First-principles data

SevenNet-l3i5 (machine-learned potential) run on CaF2-type Al2Pt, ε_biax = +1.6% in the (110) plane finished: total energy per atom referenced to zero strain = 1.602 meV atom⁻¹, mean in-plane stress (negative in compression) = 0.809 GPa
r²SCAN run on C4FeGd2Mn (Pmm2) (remark: the magnetic order is undecided) finished: maximum local magnetic moment = 7.03 μ_B, magnetisation μ_0M = 1.16 T, abs(P(E_F)) = 3 %, lowest energy among non-FM spin configurations, referenced to FM = -45 meV per magnetic atom